Simulation summary

r2SCAN run on Al₃Gd₂Ge₄ (No. 64), 155Gd Mössbauer spectroscopy finished: Gd Mössbauer isomer shift with respect to a source in SmPd₃ = 0.61 mm/s, nuclear quadrupole coupling constant of gadolinium = 1.05 mm/s, EFG tensor eigenvalue Vzz for Gd = 2.40 ×10²¹ V/m², EFG asymmetry parameter η at the Gd site = 0.76
r2SCAN run on F₆Hg₃P (No. 162) finished: ΔHf = -2.0 eV/atom
PET-OMAD-S (machine-learned potential) run on Ga2S2Te (I41md) finished: volume = 25 A^3/atom
r²SCAN+rVV10 run on amorphous GeO₂ (remark: a learned potential made the glass) finished: average Born effective charge of Ge = 3.28 e, average Born effective charge of O = -1.64 e
r²SCAN+rVV10 run on FrSrAs (P4/nmm) finished: E above hull = 0.0 meV atom⁻¹, ρ = 5.17 g/cm3, formation energy with SOC = -0.995 eV/atom
r²SCAN with HSE06 band edges run on X2 phase O₅SiY₂, Oᵢ center (remark: further charges may be stable) finished: zero-phonon line for electron capture in charge state 0 = 3.49 eV, dFC (electron capture, initial charge state 0) = 3.52 eV
PBEsol run on Pb₅SSe₄ (No. 87) finished: cell parameter a = 9.572 Å, c-axis length = 6.059 Å, ρ = 8.279 g/cm3, mean NN distance = 2.993 Å
r²SCAN shifted to the HSE06 gap run on CaBeTeO5 (C2/c) finished: n(0) = 1.82, ion-clamped dielectric constant = 3.30, n(589 nm) = 1.84, Δn (long-wavelength limit) = 0.052, double refraction for 589 nm light = 0.057, reciprocal dispersive power = 47